Calculated properties

* AuInSn (P-1): DFT (r2SCAN) permittivity at 633 nm (ε1) -18, permittivity at 633 nm (ε2) 31